According to r2SCAN, a (10-14)-oriented Zn3Al5Re4O11N5 surface [R3m] has a surface energy of 1.74 J/m2.
According to DD-RSH-CAM, a nitrogen self-interstitial (N_i) in Si2ON2 [Cmc21] has a zero phonon line (hole capture at charge -1) of 4.54 eV, a relaxation energy (hole capture at charge -1) of 2.29 eV, an emission peak if radiative (hole capture at charge -1) of 2.24 eV and an emission width at 300 K (hole capture at charge -1) of 1.08 eV.
At the r²SCAN with HSE06 band edges level, Li on Hg's site in Cu2HgIn2S5 [Cm] (in the growth that favours it most) shows a formation energy with Fermi level in mid gap of 0.18 eV.
At the r2SCAN level, CaIr5P2 [Immm] shows a mean Bader charge (Ca) of 1.44 e, a mean Bader charge (Ir) of -0.34 e and a mean Bader charge (P) of 0.13 e.
According to r2SCAN, the (11-20) surface of LiMgPt2Al2 [P-3m1] has a surface energy of 1.39 J/m2.
According to r²SCAN+rVV10, HfTi4Te10 [P-3m1] (remark: doubtful: it includes the strain energy of another functional's geometry) has a formation energy of -0.85 eV/atom.
At the r²SCAN + spin-orbit coupling level, Li4GaRh3O8 [R-3m] shows a valence spin splitting of 0.00 meV, a valence spin splitting coefficient α of 0.00 eV Å, a conduction spin splitting of 0.00 meV and a conduction spin splitting coefficient α of 0.00 eV Å.
According to r2SCAN, Th7Os3 [P63mc] has an elastic constant (C11) of 126 GPa, an elastic constant (C12) of 73.3 GPa, an elastic constant (C13) of 56.1 GPa, an elastic constant (C33) of 112 GPa and an elastic constant (C44) of 25.1 GPa.
At the r²SCAN + spin-orbit coupling level, positive charge carriers (holes) in SnNb3S6 [P63/mcm] (remark: The undoped crystal's own electrons and holes change the coefficient by 10 μV/K or more up to 10²¹ per cm³ at 300 K, up to 10²¹ at 600 K and up to 10²¹ at 900 K, and the second set's often at heavier doping and lower temperature too. Those values hang on the overlap, and on giving electrons and holes the same relaxation time. r2SCAN can close a real gap. HSE06 gives these bands no gap) shows a Seebeck coefficient at 300 K (doping 1e+18 per cm³) of 14 μV/K, a Seebeck coefficient at 300 K (doping 1e+19 per cm³) of 14 μV/K, a Seebeck coefficient at 300 K (doping 1e+20 per cm³) of 14 μV/K and a Seebeck coefficient at 300 K (doping 1e+21 per cm³) of 12 μV/K.
At the r²SCAN+rVV10 level, SrCa8As6 [R-3] shows a nearest neighbours (Ca–As) of 2.86 Å and a nearest neighbours (Sr–As) of 3.27 Å.
According to r²SCAN+rVV10 shifted to the HSE06 gap, SrCdSbBr [R-3m] has a refractive index at long wavelengths of 2.81, an electronic permittivity of 7.87, a refractive index at 589 nm of 3.23, a birefringence at long wavelengths of 0.249, a birefringence at 589 nm of 0.406 and an onset of direct absorption at 1 per μm of 1.57 eV.
According to r2SCAN, La2MgSi2 [P4/mbm] has an absorption of a small sphere in water (400 to 700 nm) of 13 μm²/μm³ and an absorption of a small sphere in water (700 to 1350 nm) of 3.6 μm²/μm³.
At the r2SCAN level, Ba4Rh3O10 [P21/c] shows a shear modulus of 43.1 GPa, a Young's modulus of 113 GPa, a Poisson ratio of 0.31, a density of 6.65 g/cm³, a hydrostatic bulk modulus of 101 GPa and a universal anisotropy index of 0.07.
According to r²SCAN+rVV10, a K2PtS2(011)/Te(10-10) stack, coincidence cell 2 has a work of separation of 0.351 J/m², a shortest distance across of 3.35 Å and an interface dipole of -1.18 eV.
According to r2SCAN, FeNiSi [P63/mmc] (remark: doubtful) has a lowest optical phonon at the zone centre (negative if imaginary) of -441.9 cm⁻¹.
At the r2SCAN level, Hf2Ir6B [Fm-3m] shows a mean Bader charge (Hf) of 1.95 e, a mean Bader charge (Ir) of -0.69 e and a mean Bader charge (B) of 0.26 e.